Simulation summary

At the DFT (r2SCAN) level, DyAgTl2 in I4/mmm shows a unit cell volume of 382.7 Å³, a number of formula units Z of 4 and a volume per atom of 23.92 Å³.
According to hybrid DFT (HSE06), Zr3TaC in Pm-3m has a cell volume V of 93.51 Å³, a number of formula units Z of 1 and a volume per atom of 18.70 Å³.
According to DFT (r2SCAN), PrPmO2S in P3m1 has a cell volume of 93.55 Å³ and a number of atoms in the cell of 5.
At the MACE-MPA-0 (machine-learned potential) level, InGaSc2O6 in Cm shows a volume of the conventional unit cell of 261.6 Å³ and a number of formula units Z of 2.
At the r2SCAN+D3(BJ) level, HfTiZrS3Se3 in R3 shows a conventional cell volume (hexagonal axes) of 613.9 Å³, a number of formula units Z of 3 and a volume per atom of 22.74 Å³.
At the DFT-PBE level, SmNi2B2 in C2/c shows a volume of the unit cell of 250.6 Å³, a number of atoms in the cell of 20 and a volume per atom of 12.53 Å³.
At the DFT (LDA) level, Ca3Al2O6 in I4/mmm shows a unit-cell volume (Z = 2) of 243.7 Å³ and a volume per atom of 11.08 Å³.
According to PET-OMat-S (machine-learned potential), NbWAl6 in C2/m has a volume of the unit cell of 249.2 Å³ and a number of formula units Z of 2.